Computed values

formula	symmetry	functional	result
YF3	P63/mmc	r2SCAN	Bader partial charge averaged over Y sites 2.45 e; Bader partial charge averaged over F sites -0.82 e
CsGaBr4	Pnma	r²SCAN+rVV10	Bader partial charge averaged over Cs sites 0.88 e; Bader partial charge averaged over Ga sites 1.41 e; Bader partial charge averaged over Br sites -0.57 e
BaAg7Al5	Imm2	r2SCAN	Bader partial charge averaged over Ba sites 1.16 e; Bader partial charge averaged over Ag sites -0.58 e; Bader partial charge averaged over Al sites 0.58 e
InSAt	P21/c	r²SCAN+rVV10	Bader partial charge averaged over In sites 1.23 e; Bader partial charge averaged over S sites -0.89 e; Bader partial charge averaged over At sites -0.34 e
CsKCd2F6	P4/mmm	r2SCAN	Bader partial charge averaged over Cs sites 0.91 e; Bader partial charge averaged over K sites 0.92 e; Bader partial charge averaged over Cd sites 1.49 e; Bader partial charge averaged over F sites -0.80 e
Na2PaI8	C2/m	r²SCAN+rVV10	Bader partial charge averaged over Na sites 0.87 e; Bader partial charge averaged over Pa sites 2.13 e; Bader partial charge averaged over I sites -0.48 e
Cd2Ge2AsP3	C2	r2SCAN	Bader partial charge averaged over Cd sites 0.62 e; Bader partial charge averaged over Ge sites 0.72 e; Bader partial charge averaged over As sites -0.56 e; Bader partial charge averaged over P sites -0.71 e
K2NaCrO4	I-4	r²SCAN+U	Bader partial charge averaged over K sites 0.85 e; Bader partial charge averaged over Na sites 0.88 e; Bader partial charge averaged over Cr sites 2.07 e; Bader partial charge averaged over O sites -1.16 e
Ti5VCo4	P4/mmm	r2SCAN	Bader partial charge averaged over Ti sites 1.18 e; Bader partial charge averaged over V sites -0.58 e; Bader partial charge averaged over Co sites -1.33 e
NiCr2S4	Fd-3m	r2SCAN	Bader partial charge averaged over Ni sites 0.72 e; Bader partial charge averaged over Cr sites 1.39 e; Bader partial charge averaged over S sites -0.88 e
InTa2F11	Ibam	r2SCAN	Bader partial charge averaged over In sites 1.02 e; Bader partial charge averaged over Ta sites 3.28 e; Bader partial charge averaged over F sites -0.69 e
Hf2AuZn2	P4/mbm	r2SCAN	Bader partial charge averaged over Hf sites 1.50 e; Bader partial charge averaged over Au sites -1.47 e; Bader partial charge averaged over Zn sites -0.76 e